DFT results

formula; space group; case; theory; result
Cu3As; P6322; -; MACE-MPA-0 (machine-learned potential); lowest optical phonon frequency at Γ (imaginary shown as negative) -52.85 cm-1
HfCo2Cu; P4/mmm, no. 123; lattice fixed to that of HfRh2Cu; PBEsol; lowest optical phonon frequency at Γ (imaginary shown as negative) 109.0 cm-1
NbCo2Cu; Fm-3m, no. 225; (001)-plane biaxial strain: -1.5%; PET-OMAD-S (machine-learned potential); lowest optical phonon frequency at Γ (imaginary shown as negative) 190.0 cm-1
Nb4Ni4SiGe3; I4mm, no. 107; +1.5% strain applied along the [110] axis; PBEsol; lowest optical phonon frequency at Γ (imaginary shown as negative) 108.3 cm-1
SbTe; I4/mmm, no. 139; -; rVV10; lowest optical phonon frequency at Γ (imaginary shown as negative) 57.18 cm-1
Ir2Ru; Immm, no. 71; -; r2SCAN; "lowest optical phonon frequency at Γ (imaginary shown as negative) 129.4 cm-1; electron-phonon coupling parameter 0.505; average distance an electron travels between collisions at 300 K 6.872 nm"
BiSbAlS4Br; Cm, no. 8; -; SevenNet-l3i5+D3(BJ) (machine-learned potential); lowest optical phonon frequency at Γ (imaginary shown as negative) 40.47 cm-1
Sr4Br3Cl5; Pm, no. 6; +1.8% shear deformation between [100] and [010]; r2SCAN; "lowest optical phonon frequency at Γ (imaginary shown as negative) 30.87 cm-1; mean clamped-ion dielectric constant 2.759; isotropically averaged refractive index n(λ → ∞) 1.661"
InAl3N2As2; P3m1, no. 156; P = 5 GPa; r2SCAN; lowest optical phonon frequency at Γ (imaginary shown as negative) 53.70 cm-1
ZnGaAlS2O2; C2, no. 5; (001)-plane biaxial strain: -2%; HSE06; lowest optical phonon frequency at Γ (imaginary shown as negative) 107.1 cm-1
zinc metastannate; Amm2, no. 38; lattice fixed to that of ZnGeO3; MACE-MPA-0 (machine-learned potential); lowest optical phonon frequency at Γ (imaginary shown as negative) -150.7 cm-1
chalcopyrite copper gallium telluride; -; +2% strain applied along the [100] axis; HISS+SOC; lowest optical phonon frequency at Γ (imaginary shown as negative) 60.78 cm-1